Calculated properties

We ran DFT-r2SCAN on PaPdCu4 (F-43m) and found that its imaginary part of the interband dielectric function at 0.5 eV is 43, its imaginary part of the interband dielectric function at 0.75 eV is 26, its imaginary part of the interband dielectric function at 1 eV is 25, its imaginary part of the interband dielectric function at 1.25 eV is 24, its imaginary part of the interband dielectric function at 1.5 eV is 22 and its imaginary part of the interband dielectric function at 2 eV is 18. When LaTi2Co2 (I4/mmm) is calculated with DFT-r2SCAN, the imaginary part of the interband dielectric function at 0.5 eV is 56, the imaginary part of the interband dielectric function at 0.75 eV is 38, the imaginary part of the interband dielectric function at 1 eV is 35, the imaginary part of the interband dielectric function at 1.25 eV is 32, the imaginary part of the interband dielectric function at 1.5 eV is 34 and the imaginary part of the interband dielectric function at 2 eV is 25. We ran DFT-r2SCAN on LaNi2Al (P6_3/mmc) and found that its imaginary part of the interband dielectric function at 0.5 eV is 47, its imaginary part of the interband dielectric function at 0.75 eV is 28, its imaginary part of the interband dielectric function at 1 eV is 27, its imaginary part of the interband dielectric function at 1.25 eV is 22, its imaginary part of the interband dielectric function at 1.5 eV is 20 and its imaginary part of the interband dielectric function at 2 eV is 17. We ran DFT-r2SCAN on La2Ni2Ga3Sn (Cmmm) and found that its imaginary part of the interband dielectric function at 0.5 eV is 34, its imaginary part of the interband dielectric function at 0.75 eV is 36, its imaginary part of the interband dielectric function at 1 eV is 25, its imaginary part of the interband dielectric function at 1.25 eV is 22, its imaginary part of the interband dielectric function at 1.5 eV is 21 and its imaginary part of the interband dielectric function at 2 eV is 13. When Sr2ZnAl (R3m) is calculated with r²SCAN+rVV10, the imaginary part of the interband dielectric function at 0.5 eV is 44, the imaginary part of the interband dielectric function at 0.75 eV is 38, the imaginary part of the interband dielectric function at 1 eV is 25, the imaginary part of the interband dielectric function at 1.25 eV is 15, the imaginary part of the interband dielectric function at 1.5 eV is 17 and the imaginary part of the interband dielectric function at 2 eV is 7.9. When B33 HfPt is calculated with DFT-r2SCAN, the imaginary part of the interband dielectric function at 3 eV is 13 and the imaginary part of the interband dielectric function at 5 eV is 12. We ran DFT-r2SCAN on Y3Rh9Sn3Si2 (P-62m) and found that its imaginary part of the interband dielectric function at 3 eV is 11 and its imaginary part of the interband dielectric function at 5 eV is 11. When Sc3MgPd4 (I4/mmm) is calculated with DFT-r2SCAN, the imaginary part of the interband dielectric function at 0.5 eV is 79, the imaginary part of the interband dielectric function at 0.75 eV is 35, the imaginary part of the interband dielectric function at 1 eV is 18, the imaginary part of the interband dielectric function at 1.25 eV is 8.0, the imaginary part of the interband dielectric function at 1.5 eV is 5.1 and the imaginary part of the interband dielectric function at 2 eV is 4.1. When G-phase Ta6Ni16Si7 is calculated with DFT-r2SCAN, the imaginary part of the interband dielectric function at 3 eV is 14 and the imaginary part of the interband dielectric function at 5 eV is 8.4. When YCu6Si2 (P4/mmm) is calculated with DFT-r2SCAN, the imaginary part of the interband dielectric function at 0.5 eV is 69, the imaginary part of the interband dielectric function at 0.75 eV is 47, the imaginary part of the interband dielectric function at 1 eV is 27, the imaginary part of the interband dielectric function at 1.25 eV is 20, the imaginary part of the interband dielectric function at 1.5 eV is 19 and the imaginary part of the interband dielectric function at 2 eV is 11. When Y3Au4Ga4 (Immm) is calculated with DFT-r2SCAN, the imaginary part of the interband dielectric function at 3 eV is 11 and the imaginary part of the interband dielectric function at 5 eV is 6.7. When CaCu9In2 (R-3m) is calculated with DFT-r2SCAN, the imaginary part of the interband dielectric function at 0.5 eV is 150, the imaginary part of the interband dielectric function at 0.75 eV is 90, the imaginary part of the interband dielectric function at 1 eV is 55, the imaginary part of the interband dielectric function at 1.25 eV is 30, the imaginary part of the interband dielectric function at 1.5 eV is 20 and the imaginary part of the interband dielectric function at 2 eV is 14. When ZrMnAs2 (P4/nmm) is calculated with DFT-r2SCAN, the imaginary part of the interband dielectric function at 0.5 eV is 37, the imaginary part of the interband dielectric function at 0.75 eV is 43, the imaginary part of the interband dielectric function at 1 eV is 40, the imaginary part of the interband dielectric function at 1.25 eV is 30, the imaginary part of the interband dielectric function at 1.5 eV is 28 and the imaginary part of the interband dielectric function at 2 eV is 19. When NbNiRhZn (I-4m2) is calculated with DFT-r2SCAN, the imaginary part of the interband dielectric function at 0.5 eV is 70, the imaginary part of the interband dielectric function at 0.75 eV is 45, the imaginary part of the interband dielectric function at 1 eV is 39, the imaginary part of the interband dielectric function at 1.25 eV is 31, the imaginary part of the interband dielectric function at 1.5 eV is 30 and the imaginary part of the interband dielectric function at 2 eV is 28. We ran DFT-r2SCAN on Sr2MgAg2 (C2/c) and found that its imaginary part of the interband dielectric function at 3 eV is 2.6 and its imaginary part of the interband dielectric function at 5 eV is 2.5. We ran DFT-r2SCAN on TiNi15Ge4 (P4/mmm) and found that its imaginary part of the interband dielectric function at 3 eV is 13 and its imaginary part of the interband dielectric function at 5 eV is 8.5. We ran DFT-r2SCAN on Ni2Cu3In (P6/mmm) and found that its imaginary part of the interband dielectric function at 3 eV is 11 and its imaginary part of the interband dielectric function at 5 eV is 8.5. When RhPt3Al4 (R3) is calculated with DFT-r2SCAN, the imaginary part of the interband dielectric function at 3 eV is 13 and the imaginary part of the interband dielectric function at 5 eV is 7.7. We ran DFT-r2SCAN on Ba3Si5 (Cmcm) and found that its imaginary part of the interband dielectric function at 3 eV is 10 and its imaginary part of the interband dielectric function at 5 eV is 9.6. When Hf5Re24 (I-43m) is calculated with DFT-r2SCAN, the imaginary part of the interband dielectric function at 3 eV is 27 and the imaginary part of the interband dielectric function at 5 eV is 16. We ran DFT-r2SCAN on Sr2PtZn6 (P-3m1) and found that its imaginary part of the interband dielectric function at 0.5 eV is 114, its imaginary part of the interband dielectric function at 0.75 eV is 61, its imaginary part of the interband dielectric function at 1 eV is 42, its imaginary part of the interband dielectric function at 1.25 eV is 29, its imaginary part of the interband dielectric function at 1.5 eV is 27 and its imaginary part of the interband dielectric function at 2 eV is 16. We ran DFT-r2SCAN on HfCoIn (Cmcm) and found that its imaginary part of the interband dielectric function at 0.5 eV is 52, its imaginary part of the interband dielectric function at 0.75 eV is 48, its imaginary part of the interband dielectric function at 1 eV is 32, its imaginary part of the interband dielectric function at 1.25 eV is 26, its imaginary part of the interband dielectric function at 1.5 eV is 23 and its imaginary part of the interband dielectric function at 2 eV is 21. When Au14ZnIn (P4/mmm) is calculated with DFT-r2SCAN, the imaginary part of the interband dielectric function at 3 eV is 8.7 and the imaginary part of the interband dielectric function at 5 eV is 4.4. When AuZn7 (Fm-3m) is calculated with DFT-r2SCAN, the imaginary part of the interband dielectric function at 0.5 eV is 136, the imaginary part of the interband dielectric function at 0.75 eV is 85, the imaginary part of the interband dielectric function at 1 eV is 57, the imaginary part of the interband dielectric function at 1.25 eV is 30, the imaginary part of the interband dielectric function at 1.5 eV is 18 and the imaginary part of the interband dielectric function at 2 eV is 8.9.